Computed values

| compound | space group | case | theory | Sommerfeld coefficient [mJ/(mol K²)] |
|---|---|---|---|---|
| ScFe4Si2 | P42/mnm | (001) surface, 3.7 Å film | PBEsol+DMFT | 106.40 |
| FeGe3La | I4mm | - | PBEsol+DMFT | 6.815 |